SrPdP₂O₇ [Imma] | DFT-HSE06 | calculated direct band gap 2.54 eV | bandgap calculated with spin–orbit coupling (SOC) 2.54 eV
BaRuIn4 [Pmma] | DFT-r2SCAN | ε″ (interband, 0.5 eV) 34 | ε″ (interband, 0.75 eV) 25 | ε″ (interband, 1 eV) 20 | ε″ (interband, 1.25 eV) 22 | ε″ (interband, 1.5 eV) 25 | ε″ (interband, 2 eV) 22
P3121 BeF2(10-10) on P42/mnm MgF2(100) | r²SCAN+rVV10 | closest atomic contact across the interface 1.59 Å
RbCeCu₂F₈ [I422] | DFT-HSE06 | largest magnitude of the magnetisation integrated over one Ce-centred atomic sphere 0.93 Bohr magnetons | largest magnitude of the magnetisation integrated over one Cu-centred atomic sphere 0.81 Bohr magnetons
BaLa2NiO5 [Immm] | r²SCAN+U | stiffness coefficient c44 40.3 GPa | stiffness coefficient c55 70.5 GPa | stiffness coefficient c66 30.8 GPa
AuPO₄ [C2/c], mobile holes (h⁺) | HSE06 + SOC | maximum PF/τ at 300 K 26 ×10¹⁰ W/(m K² s) | maximum PF/τ at 600 K 29 ×10¹⁰ W/(m K² s) | maximum PF/τ at 900 K 28 ×10¹⁰ W/(m K² s)
ilmenite-type ZnTiO3 [R-3], Li on Zn's site, in the growth that favours it most | r²SCAN with HSE06 band edges | formation energy for E_F in the middle of the band gap 0.25 eV
SmAgPb [P6₃mc] | DFT-HSE06 | Seebeck coefficient S_a of the undoped material at 300 K -13 μV K⁻¹ | Seebeck coefficient S_a of the undoped material at 600 K -21 μV K⁻¹ | Seebeck coefficient S_a of the undoped material at 900 K -24 μV K⁻¹ | intrinsic Seebeck coefficient along the c axis at 300 K -21 μV K⁻¹ | intrinsic Seebeck coefficient along the c axis at 600 K -37 μV K⁻¹ | intrinsic Seebeck coefficient along the c axis at 900 K -46 μV K⁻¹
Ir₂SnGe [Pmmn] | DFT-r2SCAN | tin electric field gradient (V_zz) 8.62 ×10²¹ V/m² | EFG asymmetry parameter η at the Sn site 0.97 | germanium electric field gradient (V_zz) 5.78 ×10²¹ V/m² | EFG asymmetry parameter η at the Ge site 0.48 | Ge quadrupolar coupling magnitude 27.4 MHz | maximum germanium nuclear quadrupole resonance (NQR) frequency 4.48 MHz
(010) Y₂Cu₂Ga surface [C2/c], 8.1 Å film | r²SCAN+SOC (remark: doubtful: it includes the strain energy of another functional's geometry) | surface energy per unit area 1.36 J/m^2
ScTiSbO₆ [P-31c], CB electrons | HSE06 + SOC | Seebeck coefficient at 600 K and a carrier concentration of 1e+18 cm⁻³ -777 μV K⁻¹ | Seebeck coefficient at 600 K and a carrier concentration of 1e+19 cm⁻³ -579 μV K⁻¹ | Seebeck coefficient at 600 K and a carrier concentration of 1e+20 cm⁻³ -382 μV K⁻¹ | Seebeck coefficient at 600 K and a carrier concentration of 1e+21 cm⁻³ -196 μV K⁻¹
Co₂CrGaO₆ [R3], -0.8% biaxial strain in the (0001) plane | DFT-PBEsol | calculated VBM–CBM gap 0.30 eV